Calculated properties

crystal	space group	functional	remark	formation energy per atom [eV atom⁻¹]	experiment
Au2Ag2Mg6Ba	Amm2	PBEsol	-	-0.38	-
LaGaGe	P6/mmm	r2SCAN	-	-0.81	-
SiSeSF5	Cm	LDA	doubtful: it includes the strain energy of another functional's geometry	-2.29	-
InScTe3	R3m	r2SCAN	-	-0.94	-
ordered In0.6Ga0.2Al0.2Sb	Imm2	PET-OMAD-S (machine-learned potential)	-	-0.08	-
CuSe3Br	Pmna	rVV10	-	-0.12	-
Cu5PdAu6In4	Fmmm	PET-OMAD-S (machine-learned potential)	-	-0.12	-
Ni3V3Nb6C2	Imm2	r2SCAN	-	-0.38	-
SnInTi4N2	P-6m2	r2SCAN	-	-1.18	-
CaWO4	I41/a	LDA	-	-2.96	formation enthalpy -1624.2 kJ/mol (scheelite, 298 K)
GaAlPdBa	R3m	PBEsol	-	-0.55	-
WAsO4	Amm2	r2SCAN	-	-1.72	-